We ran r²SCAN+rVV10 on Ba4PSe2Br [P2/m] and found that its electron mass (along b) is 0.32 m_e, its electron mass (along [101]) is 0.32 m_e and its electron mass (along [10−1]) is 1.5 m_e. We ran r²SCAN shifted to the HSE06 gap on RbAc(HF2)2F2 [C2/c] and found that its refractive index at 589 nm (perpendicular to the bc plane) is 1.46, its refractive index at 589 nm (along b) is 1.50 and its refractive index at 589 nm (along c) is 1.50. We ran r²SCAN+rVV10 on K3MnNp2Te6 [C2/m] and found that its magnetisation is 0.34 T and its spin polarisation at Fermi level is 100 %. We ran r2SCAN on FeCoP [P-62m] and found that its reflectance (450 nm) is 53 %, its reflectance (550 nm) is 54 %, its reflectance (633 nm) is 53 % and its reflectance (650 nm) is 52 %. We ran r2SCAN on Cs2HOCl [P2_1/m] and found that its density is 3.705 g/cm³, its mean distance to the nearest neighbour is 2.216 Å, its lattice constant a is 6.949 Å, its lattice constant b is 4.715 Å, its lattice constant c is 9.159 Å and its β of the conventional cell is 108.1 °. We ran r²SCAN with HSE06 band edges on a vanadium-for-gallium substitution in GaAl3P4 [P-43m] and found that its zero phonon line (electron capture at charge +1) is 1.98 eV, its relaxation energy (electron capture at charge +1) is 0.18 eV, its mean phonon energy (electron capture at charge +1) is 46 meV, its lower bound on the Huang Rhys factor (electron capture at charge +1) is 3.8, its classical barrier to nonradiative capture (electron capture at charge +1) is 4.55 eV and its emission peak if radiative (electron capture at charge +1) is 1.80 eV. We ran r2SCAN on alpha-sodium metavanadate [C2/c] and found that its electron self-trapping energy is 0.70 eV and its depth of the self-trapped electron's level is 1.62 eV. We ran HSE06+D3 on zinc blende beryllium selenide [F-43m] and found that its calculated least direct gap is 5.76 eV, its calculated band gap with spin-orbit coupling is 3.22 eV, its density is 4.46 g/cm³ and its energy above competing phases is -930 meV/atom. Experiment gives BeSe (F-43m) a smallest direct gap of 5.5 eV (zincblende, direct gap at zone centre), a band gap of 4.2 eV and a density of 4.315 g/cm³ (sphalerite). We ran r2SCAN on the Y_Hf–Nb_Hf center in monoclinic hafnium oxide and found that its binding energy (positive if they attract) (Nb_Hf(+1) + Y_Hf(-1) → Nb_Hf–Y_Hf(0)) is 0.33 eV, its binding energy (positive if they attract) (Nb_Hf(0) + Y_Hf(-1) → Nb_Hf–Y_Hf(-1)) is 0.08 eV and its binding energy (positive if they attract) (Nb_Hf(-1) + Y_Hf(-1) → Nb_Hf–Y_Hf(-2)) is -0.15 eV. We ran optB88-vdW on HfTe [P6_3mc] and found that its energy relative to the P-6m2 structure is 445.6 meV/atom. We ran PBEsol on Be2Cd3SSe4 [I-4m2] (+3% biaxial (001) strain at constant perpendicular cell length) and found that its calculated band gap is 0.91 eV. We ran HSEsol+SOC on AgSn3 [P4/mmm] and found that its lowest optical phonon at the zone centre (negative if imaginary) is -27.90 cm⁻¹. We ran r2SCAN on TaCuGa2 [P4/mmm] and found that its states at Fermi level with spin-orbit coupling is 0.20 per eV per atom. We ran r²SCAN+rVV10 on C11H7N5 [Cc] and found that its mean electron mass is 8.40 m_e. We ran r2SCAN on La3Mg7Ga4 [C2/m] and found that its volume is 23.9 Å³/atom. When Ca2YW2O8(AsO4) [I4_1/a] is calculated with r2SCAN, the mean longitudinal polar phonon is 51 meV.